Computed values

Task: estimate the DFT-r2SCAN result for LaHfNbO<sub>6</sub> (P-31c).
Answer: static dielectric constant 29.2